Simulation summary

According to r2SCAN+rVV10, MoO2Cl2·H2O (Pmn21) has a unit cell volume (16 atoms) of 239.8 Å³.

According to r²SCAN, ZrRhAu2 (P4/nmm) has a unit cell volume (8 atoms) of 138.2 Å³.

At the GGA-PBEsol level, Ta3TiC4 (I4/mmm) shows a unit cell volume (16 atoms) of 171.6 Å³.

At the r²SCAN level, Ca3Lu (Pm-3m) shows a unit cell volume (4 atoms) of 155.9 Å³.

According to LDA, Mg2CdO3 (P-3m1) has a unit cell volume of 61.27 Å³, a number of formula units Z of 1 and a volume per atom of 10.21 Å³.

At the MS2 level, orthorhombic barium dibromide (Pnma) shows a unit cell volume (12 atoms) of 412.0 Å³ and a volume per atom of 34.33 Å³.

At the r2SCANh level, CsXeF2(BF4) (P3m1) shows a unit cell volume of 275.7 Å³, a number of atoms in the cell of 9 and a volume per atom of 30.63 Å³.

At the r²SCAN level, Al2BP2As (P3m1) shows a unit cell volume (6 atoms) of 109.9 Å³.

At the GGA-PBEsol level, HfZrGeN (P-6m2) shows a unit cell volume of 121.5 Å³ and a number of formula units Z of 2.

At the MACE-MPA-0 (machine-learned potential) level, ordered LiTa0.5Nb0.5O3 (R3) shows a unit cell volume (hexagonal axes) of 329.3 Å³ and a number of atoms in the cell of 30.

At the r²SCAN level, Zr6AgIn (Fm-3m) shows a unit cell volume (32 atoms) of 697.3 Å³.

At the r²SCAN level, fluorite-type plumbous fluoride shows a unit cell volume (Z = 4) of 208.0 Å³ and a volume per atom of 17.33 Å³.

According to GGA-PBEsol, KBaCu4O4 (I-4m2) has a unit cell volume (Z = 2) of 320.2 Å³ and a volume per atom of 16.01 Å³.

According to r²SCAN, silicon oxide phosphate (Si5O(PO4)6) (R-3) has a unit cell volume (hexagonal axes) of 1297 Å³ and a number of formula units Z of 3.

According to r2SCAN+U, CaFeTi2O6 (P42/nmc) has a unit cell volume of 426.0 Å³ and a number of atoms in the cell of 40.

According to r2SCAN+D3(BJ), Lu3Sb3TeO12 (P1) has a unit cell volume (19 atoms) of 255.5 Å³ and a volume per atom of 13.45 Å³.